{"formula": "tetragonal BaMnP(100) surface", "sg": "P4/nmm, no. 129", "case": "7.5 Å film", "xc": "HSE03", "remark": "doubtful", "work function [eV]": 2.83}
{"formula": "half-Heusler RuSbZr(110) surface", "xc": "PBEsol", "work function [eV]": 3.99}